{"formula": "Y2(CN2)3", "sg": "#12", "xc": "DFT (r2SCAN)", "Frohlich mass (hole) [m_e]": 2.5, "Frohlich mass (electron) [m_e]": 1.3}
{"formula": "Cu2BeSnS4", "sg": "I-42m", "xc": "DFT (r2SCAN)", "Frohlich mass (hole) [m_e]": 0.65, "Frohlich mass (electron) [m_e]": 0.18}
{"formula": "CeHf3O8", "sg": "#2", "xc": "DFT (r2SCAN)", "Frohlich mass (hole) [m_e]": 3.5}
{"formula": "Zr2TiO6", "sg": "#136", "xc": "DFT (r2SCAN)", "Frohlich mass (hole) [m_e]": 2.0, "Frohlich mass (electron) [m_e]": 3.5}